Sc3CdGa2 in P4/mmm / PET-OMAD-S (machine-learned potential) / min. optical phonon freq. at Γ (imag. as negative) 91.47 cm⁻¹
IrPS in #198, under uniaxial strain of +3.6% in the [001] direction, other dimensions fixed / PBEsol / min. optical phonon freq. at Γ (imag. as negative) 131.0 cm⁻¹
potassium azide in #166 / PET-MAD-S 1.6 (machine-learned potential) / min. optical phonon freq. at Γ (imag. as negative) 138.4 cm⁻¹
GaSF in R3m, at 2 GPa / CHGNet 0.3.0+D3(BJ) (machine-learned potential) / min. optical phonon freq. at Γ (imag. as negative) 102.0 cm⁻¹
Bi2OS2 in Cmc21 / r²SCAN / min. optical phonon freq. at Γ (imag. as negative) 38.45 cm⁻¹ / Tr(κL)/3 at 300 K 1.284 W/(m·K) / average κL at 300 K (isotopically pure) 1.284 W/(m·K)
ZrCu2Te3 in #12, pressurized to 6 GPa / PBEsol / min. optical phonon freq. at Γ (imag. as negative) 41.25 cm⁻¹
GdBi2O4Cl in P4/mmm, -3% biaxial strain in the (001) plane, other dimensions held / PBEsol / min. optical phonon freq. at Γ (imag. as negative) 62.55 cm⁻¹
chalcopyrite zinc germanium dinitride / r²SCAN / min. optical phonon freq. at Γ (imag. as negative) 170.9 cm⁻¹
Zn5Sr in #191 / PET-OMAD-S (machine-learned potential) / min. optical phonon freq. at Γ (imag. as negative) 62.11 cm⁻¹
lanthanum sesquioxide in #60 / r²SCAN / min. optical phonon freq. at Γ (imag. as negative) 63.22 cm⁻¹ / mean electronic dielectric constant ε∞ 4.289 / directionally averaged long-wavelength refractive index 2.071 [experiment: La2O3 (P-3m1): electronic permittivity 4 (from refractive index squared); La2O3 (phase not stated): refractive index 1.88 (at 525 nm, approximate, for 500-550 nm)]
RhSrSi in #129 / PBEsol / min. optical phonon freq. at Γ (imag. as negative) 96.09 cm⁻¹
SnSb2Te4 in #166, ε_biax = -1.2% in the (0001) plane / r²SCAN+rVV10 / min. optical phonon freq. at Γ (imag. as negative) 33.71 cm⁻¹
GaIn3B2P6 in #156, with the lattice vectors of In3GaB2As6 / PBEsol / min. optical phonon freq. at Γ (imag. as negative) 40.90 cm⁻¹
Rb2InBi in Cmcm, on the lattice of Rb2AuBi / MACE-MPA-0 (machine-learned potential) / min. optical phonon freq. at Γ (imag. as negative) -64.81 cm⁻¹
Li2TeIBr5 in #8, +2% uniaxial strain parallel to [100] / r²SCAN+D3(BJ) / min. optical phonon freq. at Γ (imag. as negative) 57.86 cm⁻¹
PtZrTiSe6 in #149 / r²SCAN+rVV10 / min. optical phonon freq. at Γ (imag. as negative) -38.58 cm⁻¹
LaLu3O6 in Pmn21, +2% biaxial strain in the (100) plane / r²SCAN / min. optical phonon freq. at Γ (imag. as negative) 44.32 cm⁻¹ / mean electronic dielectric constant ε∞ 4.532 / directionally averaged long-wavelength refractive index 2.129
AlCdPdHf in #216 / HISS / min. optical phonon freq. at Γ (imag. as negative) 91.05 cm⁻¹
Ga5P4Sb in #44 / r²SCAN / min. optical phonon freq. at Γ (imag. as negative) 62.53 cm⁻¹
Ni5Os in #65 / r²SCAN / min. optical phonon freq. at Γ (imag. as negative) 158.4 cm⁻¹
V2LiNaS4 in #164, with the lattice vectors of NaLiTa2S4 / r²SCAN / min. optical phonon freq. at Γ (imag. as negative) 56.62 cm⁻¹
Pb2Zn2SSe3 in Pm / PBEsol / min. optical phonon freq. at Γ (imag. as negative) 38.70 cm⁻¹
SiSSe in #12 / PET-OMat-S+D3(BJ) (machine-learned potential) / min. optical phonon freq. at Γ (imag. as negative) 77.80 cm⁻¹
GeSi5 in #44, -0.75% uniaxial strain parallel to [010] / r²SCAN / min. optical phonon freq. at Γ (imag. as negative) 124.2 cm⁻¹ / Tr(κL)/3 at 300 K 65.03 W/(m·K) / average κL at 300 K (isotopically pure) 72.07 W/(m·K)
ZrSe5 in #63, under uniaxial strain of -2.4% in the [001] direction, other dimensions fixed / rVV10 (remark: doubtful) / min. optical phonon freq. at Γ (imag. as negative) -45.44 cm⁻¹
α-V2O5 in Pmmn / rVV10 / min. optical phonon freq. at Γ (imag. as negative) 62.28 cm⁻¹
ditungsten nitride in #194, ε_biax = +4.5% in the (10-10) plane / PET-MAD-S 1.6 (machine-learned potential) / min. optical phonon freq. at Γ (imag. as negative) 71.30 cm⁻¹
zinc-blende AlAs in F-43m, -1% biaxial strain in the (111) plane / r²SCAN / min. optical phonon freq. at Γ (imag. as negative) 361.6 cm⁻¹ / mean electronic dielectric constant ε∞ 8.159 / directionally averaged long-wavelength refractive index 2.856 / optical birefringence (extraordinary minus ordinary) 0.021 [experiment: unstrained AlAs (F-43m): electronic permittivity 8.16 (300 K), refractive index 3.2 (300 K)]
wurtzite GaN in P63mc, +2% biaxial strain in the (10-10) plane / GFN1-xTB (tight binding) / min. optical phonon freq. at Γ (imag. as negative) 98.28 cm⁻¹
Ga2Ru2YC in #123 / r²SCAN / min. optical phonon freq. at Γ (imag. as negative) 105.4 cm⁻¹
AlGaBa2 in #160, ε_biax = +1.5% in the (0001) plane / PBEsol / min. optical phonon freq. at Γ (imag. as negative) 51.44 cm⁻¹
Cd2SeTe in P3m1 / r²SCAN / min. optical phonon freq. at Γ (imag. as negative) 19.38 cm⁻¹ / Tr(κL)/3 at 300 K 3.672 W/(m·K) / lattice thermal conductivity perpendicular to the c axis at 300 K 3.972 W/(m·K) / average κL at 300 K (isotopically pure) 3.715 W/(m·K)